r²SCAN+rVV10 gives amorphous Si52N25C23 at 2.590 g/cm³ (remark: a learned potential made the glass) a hydrostatic pressure of -9.3 GPa.
r²SCAN+rVV10 predicts that amorphous B12C79H9 (density 2.801 g/cm³) (remark: a learned potential made the glass; the glass is under strong stress) has a hydrostatic pressure of 10.2 GPa.
r²SCAN+rVV10 predicts that amorphous N15Si85 (density 2.255 g/cm³) (remark: a learned potential made the glass) has a hydrostatic pressure of -4.1 GPa.
r²SCAN+rVV10 gives amorphous C45N26Si21H8 at 2.887 g/cm³ (remark: a learned potential made the glass; the alloy has partly unmixed) a hydrostatic pressure of 7.5 GPa.